Computed values

ScMgIn [P63/mmc] was studied in r²SCAN, where its field gradient Vzz (Sc) equals -1.28 ×10²¹ V/m², its field gradient's asymmetry (Sc) equals 0.00, its quadrupole coupling size (Sc) equals 6.79 MHz, its highest NQR line (Sc) equals 1.46 MHz, its field gradient Vzz (Mg) equals -0.05 ×10²¹ V/m² and its field gradient's asymmetry (Mg) equals 0.00.
HgAl4As4Se [#160] (cell parameters taken from HgGa4As4Se) was studied in r²SCAN, where its electron effective mass equals 0.13 electron masses.
Within r²SCAN, Ca6Ag16P [#229] is found to have a plasma frequency of 3.10 eV, a rms Fermi velocity of 4.62 ×10⁵ m/s and a resistivity times mean free path of 25.4 ×10⁻¹⁶ Ω m².
Ir(001) bonded to WO3(010) was studied in r2SCAN+rVV10 (remark: this method failed a lab check: a work of adhesion's change between two substrates), where its work of separation equals 0.83 J/m², its work of adhesion (at most twice the metal's surface energy) equals 0.83 J/m² and its contact angle equals 140 degrees.
Within r2SCAN+U, NaBa2Ni3O6 [#12] is found to have a Curie Weiss temperature of 6.2 K.
Within r²SCAN, HfCuAl [#187] is found to have a colour CIELAB (L*) of 74, a colour CIELAB (a*) of 2, a colour CIELAB (b*) of 6 and a colour CIELAB (C*) of 6.
Within r2SCAN+rVV10, I4/mcm KN3(112) on P63/mmc MoSe2(0001) is found to have a work of separation of 0.271 J/m², a shortest distance across of 3.12 Å and an interface dipole of -0.206 eV.
Within r2SCAN and HSE06, MnCr2Se2S2 [F-43m] is found to have an elastic constant (C11) of 113 GPa, an elastic constant (C12) of 62.8 GPa and an elastic constant (C44) of 39.9 GPa.
Within r2SCAN+rVV10, a-SnO2-Ga2O3-SiO2 (17.8 mol% SiO2 and 11.1 mol% Ga2O3, balance SnO2) (remark: a learned potential made the glass) is found to have a density of 5.609 g/cm³, a Young's modulus of 114.213 GPa, a mean coordination of the cations of 5.324, a mean bond length of 1.986 Å and a formation energy of -1.945 eV/atom.
Hf5CuPb3 [P63/mcm] was studied in r²SCAN, where its electrons per atom (filled shells, Pb 6p) equals 3.0 and its band centre from the Fermi level (filled shells, Pb 6p) equals -2.96 eV.
Within r2SCAN with HSE06 band edges, the calcium self-interstitial (Ca_i) in Ca2Pt3O8 [#166] (remark: further charges may be stable) is found to have a zero phonon line (electron capture at charge +1) of 1.82 eV, a relaxation energy (electron capture at charge +1) of 0.34 eV, a mean phonon energy (electron capture at charge +1) of 65 meV, a lower bound on the Huang Rhys factor (electron capture at charge +1) of 5.2, a classical barrier to nonradiative capture (electron capture at charge +1) of 1.62 eV and an emission peak if radiative (electron capture at charge +1) of 1.48 eV.
Within Boltzmann equation in r2SCAN, NbO(AsO4) [#85] is found to have a share of the lattice thermal conductivity that is tunnelling between modes at 300 K by the Boltzmann equation in r2SCAN of 3.00 %, a ratio of the best direction's lattice thermal conductivity to the worst's at 300 K by the Boltzmann equation in r2SCAN of 1.87, a lattice thermal conductivity in its worst direction at 300 K by the Boltzmann equation in r2SCAN of 5.81 W/(m K), a mean width of the phonons, as a share of their frequency, at 300 K by the Boltzmann equation in r2SCAN of 1.30 % and a mean lattice thermal conductivity in r2SCAN at 300 K of 9.18 W/(m K).
Substitutional titanium on the zirconium site (Ti_Zr) in Zr2Ni2Au [#127] (1 in every 12 substituted) was studied in rMS-RPBEl (remark: doubtful: it includes the strain energy of another functional's geometry), where its substitution energy equals 0.39 eV.
Ba2YAg5Se6 [C2/m] was studied in r2SCAN+rVV10, where its rms displacement at 298 K (Y, a) equals 0.099 Å, its rms displacement at 298 K (Y, b) equals 0.095 Å, its rms displacement at 298 K (Y, c) equals 0.103 Å, its rms displacement at 298 K (Se, a) equals 0.108 Å, its rms displacement at 298 K (Se, b) equals 0.109 Å and its rms displacement at 298 K (Se, c) equals 0.109 Å.
Within scattering in proportion to the density of states in r2SCAN with spin-orbit coupling, Na2Hg2Te3 [#166] (temperature: 300, doping: 20) is found to have a Seebeck coefficient with 10²⁰ electrons per cm³ at 300 K, with scattering in proportion to the density of states of 1 μV/K and a Seebeck coefficient with 10²⁰ holes per cm³ at 300 K, with scattering in proportion to the density of states of -95 μV/K.
The (001) surface of Cd2Ge2AsP3 [C2] (ending in half a plane of As over Cd, from the bulk band edges) was studied in HSE06, where its surface ionization energy equals 4.88 eV.
NbNiIrPt [Pmmm] was studied in GGA-PBEsol, where its lowest optical phonon at the zone centre (negative if imaginary) equals 79.04 cm⁻¹.
Ba4Zn2PNAs2 [#6] (under biaxial strain of -1.5% in the (001) plane) was studied in r²SCAN, where its energy relative to the unstrained cell equals 3.068 meV/atom and its mean in-plane stress, positive in tension equals -1.099 GPa.
Ba4AuIn2 [#139] was studied in r²SCAN, where its formation energy equals -0.52 eV per atom.
monolayer GaSe on IrO2(110) was studied in r2SCAN+rVV10, where its unrelaxed work of separation equals 0.416 J/m², its spacing equals 2.29 Å, its work function of the contact equals 6.11 eV and its change of vacuum level on adding the sheet equals -0.479 eV.
Within r2SCAN shifted to the HSE06 gap, PbPuF6 [#166] is found to have a refractive index at 589 nm (across c) of 1.49 and a refractive index at 589 nm (along c) of 1.51.
Rb2Nb3F9 [#12] was studied in r²SCAN, where its magnetic moment equals 0.00 μB per atom.
NiAs-type RhBi [P63/mmc] was studied in r²SCAN, where its states at the Fermi level equals 0.59 per eV per atom.
Ti(10-11) [P6_3/mmc] grown on Bi2OS2(001) [P4/nmm] was studied in r2SCAN+rVV10 (remark: this method failed a lab check: work of separation), where its work of separation equals 3.55 J/m².
Within r2SCAN with HSE06 band edges, a gallium-site vacancy (V_Ga) in wurtzite GaP [#186] (in the growth regime where the defect forms most readily) (remark: further charges may be stable) is found to have a formation energy with Fermi level at valence band top (charge +1) of 2.60 eV, a formation energy with Fermi level at valence band top (charge 0) of 3.60 eV, a formation energy with Fermi level at valence band top (charge -1) of 4.34 eV, a formation energy with Fermi level at valence band top (charge -2) of 4.89 eV and a formation energy with Fermi level at valence band top (charge -3) of 6.10 eV.
TiAl3(001) [I4/mmm] grown on Sr2Ta2O7(010) [Cmcm] was studied in r2SCAN+rVV10 (remark: this method failed a lab check: work of separation), where its work of separation equals 1.46 J/m².
Within optB88-vdW, Ir8Li3MgGe4 [I4/mmm] is found to have a density of states within about 0.4 eV of the Fermi level of 0.239 states/eV per atom.
SrS2 [#140] was studied in r²SCAN, where its energy above hull equals 22 meV/atom, its cohesive energy equals 4.19 eV/atom and its density equals 3.49 g/cm³.
Within time-dependent r2SCAN, MoRuIrB6 [Ama2] is found to have a main peak of electron energy loss by TDDFT of 26.5 eV.
Ba2In5Ga3 [#115] was studied in r²SCAN, where its mean Bader charge (Ba) equals 1.25 e, its mean Bader charge (In) equals -0.26 e and its mean Bader charge (Ga) equals -0.39 e.
Within r²SCAN, Sr3Rh2 [#65] is found to have an interband ε2 (3 eV) of 7.3 and an interband ε2 (5 eV) of 3.0.
TaW2N3 [#8] was studied in GGA-PBEsol, where its phonon-limited resistivity at 300 K equals 29.5 μΩ cm.